Task: estimate the ensemble Monte Carlo (on r²SCAN's valleys corrected by HSE06) result for ZnCd₂Hg₂Te₅ (I4̄m2).
Answer: peak electron drift velocity 1.63 10⁷ cm/s, field required for 90% of maximum electron velocity 5.3 kV/cm, μ_e along the field (Monte Carlo) 3100 cm² V⁻¹ s⁻¹ and average electron transit velocity for the first 50 nm traveled in a 100 kV/cm field 4.98 10⁷ cm/s